Experiment gives GaP (F-43m) a longitudinal speed of sound of 6.32 km/s (298 K), a transverse speed of sound of 3.75 km/s and a Debye temperature of 445 K (zincblende). We ran AM05 on GaP and found that its longitudinal sound velocity is 6.11 km s⁻¹, its S-wave velocity V$_{S}$ is 3.61 km s⁻¹ and its T$_{Debye}$ is 434 K.
When amorphous Si78B13Ca9 oxynitride with 10% N is calculated with r2SCAN+rVV10 (remark: a learned potential made the glass), the longitudinal sound velocity is 6.06 km s⁻¹ and the transverse sound speed c$_{T}$ is 3.57 km s⁻¹.